Calculated properties

Pb2Si3 (Cm) by PET-MAD-S 1.6 (machine-learned potential) → volume of the conventional unit cell 555.8 Å³, number of atoms in the cell 20
TiPd₂Zn (#194) by DFT (r2SCAN) → unit cell volume 125.8 Å³, number of atoms in the cell 8
wurtzite SiC by rVV10 → cell volume V 42.84 Å³, number of atoms in the cell 4, volume per atom 10.71 Å³
VAu₂ (#63) by DFT (PBE) → cell volume V (Z = 4) 201.4 Å³
BeMg₂Te₂Se (#8) by PET-MAD-S 1.6 (machine-learned potential) → volume of the conventional unit cell (Z = 4) 661.2 Å³
LaCo₂As₂ (#139) by PET-OMat-S (machine-learned potential) → conventional cell volume (10 atoms) 174.4 Å³
Sc₆BiSb₃Te₂ (#5) by PET-OMat-S (machine-learned potential) → volume of the unit cell 621.0 Å³, number of atoms in the cell 24
NbOFBr₂ (#5) by r2SCAN+D3(BJ) → unit cell volume 465.4 Å³, number of formula units Z 4, volume per atom 23.27 Å³